{"formula": "Sc4MnAg3", "sg": "P4/mmm", "xc": "r²SCAN", "DOS at E_F [per eV per atom]": 0.86}
{"formula": "natroxalate (Na2C2O4)", "xc": "r²SCAN", "minimum C–O interatomic distance [Å]": 1.25, "minimum Na–O interatomic distance [Å]": 2.32}
{"formula": "Y3SiTe2", "sg": "C2/m", "case": "(131) surface", "xc": "RPBE", "adsorption energy of intact N2 (RPBE) [eV]": -0.24}
{"formula": "Ti2GaC MAX phase", "sg": "P6_3/mmc", "xc": "r²SCAN", "sum of the elastic compliance constants s11 and s12 at 0 K [1/TPa]": 2.78, "elastic compliance S13 at 0 K [1/TPa]": -0.65, "elastic compliance S33 at 0 K [1/TPa]": 3.83}
{"formula": "NbSbO5", "sg": "P4/n", "xc": "LDA", "remark": "doubtful: it includes the strain energy of another functional's geometry", "E_f [eV/atom]": -2.2}
{"formula": "In4Se3 (100) deposited on SrTiO3 (100)", "xc": "r2SCAN+rVV10", "work of separation W_sep [J m-2]": 0.898, "minimum distance across the interface d_min [Å]": 2.11, "potential step due to the interface dipole [eV]": 2.04}
{"formula": "orthorhombic YF3", "sg": "Pnma", "xc": "r²SCAN", "square root of the 1D mean-square displacement of F at 0 K [pm]": 5.9, "square root of the 1D mean-square displacement of F at room temperature [pm]": 8.9, "square root of the 1D mean-square displacement of Y at 0 K [pm]": 3.4, "square root of the 1D mean-square displacement of Y at room temperature [pm]": 6.5}
{"formula": "Zn4SeS3", "sg": "I-42m", "xc": "HSE06", "magnetic moment [Bohr magnetons per atom]": 0.0}
{"formula": "Rb2KZrSeClF4", "sg": "P4mm", "xc": "r²SCAN", "E_f [eV/atom]": -3.0}
{"formula": "cubic Zn2Ti3O8", "case": "Dy substituting for Zn (DyZn)", "xc": "HSE06", "remark": "further charges may be stable; 4f levels left out", "charge-state transition level (0/+) referenced to the VBM [eV]": 4.16, "charge-state transition level (0/+) under the CBM [eV]": 0.26}
{"formula": "Tl2Cu2SnS4", "sg": "Ibam", "xc": "revPBE+D3", "remark": "D3 may have made this false", "E_f [eV/atom]": -0.3}
{"formula": "In3GaAl3P7 (indium gallium aluminum phosphide)", "sg": "R3m", "xc": "PBEsol", "remark": "without LO-TO splitting", "highest optical phonon frequency at Γ [1/cm]": 459}